First-principles data

1. VNbCB (space group P3m1): DFT-PBEsol bulk resistivity at room temperature 13 uOhm cm
2. Ca2NiRhH6 (space group Fm-3m): DFT-r2SCAN bulk resistivity at room temperature 3 uOhm cm
3. cubic V₆RhGa intermetallic (space group No. 200): DFT-r2SCAN bulk resistivity at room temperature 97 uOhm cm
4. rhombohedral indium tantalum selenide (In₂TaSe₂) (space group No. 160): DFT-PBEsol bulk resistivity at room temperature 39 uOhm cm
5. Sr2Pd2Cd (space group Immm): DFT-r2SCAN bulk resistivity at room temperature 12 uOhm cm
6. cubic ordered Zr₀.₇₅Ti₀.₂₅N (space group No. 221): DFT-PBEsol bulk resistivity at room temperature 17 uOhm cm
7. ZrHfN2 (space group P-6m2): DFT-PBEsol bulk resistivity at room temperature 15 uOhm cm
8. hexagonal calcium cerium silicide (CaCeSi₄) (space group No. 191): DFT-PBEsol bulk resistivity at room temperature 30 uOhm cm
9. Li3Pt3H4 (space group Pmmm): DFT-r2SCAN bulk resistivity at room temperature 3 uOhm cm
10. ZrNbCN (space group P3m1), on the lattice of VNbCN: DFT-PBEsol bulk resistivity at room temperature 11 uOhm cm
11. tetragonal LaRuBH (space group No. 129): DFT-PBEsol bulk resistivity at room temperature 144 uOhm cm
12. 4H-silver (space group No. 194): DFT-r2SCAN bulk resistivity at room temperature 2 uOhm cm; vs expt.: Ag (Fm-3m): resistivity = 1.6 μΩ cm (300 K)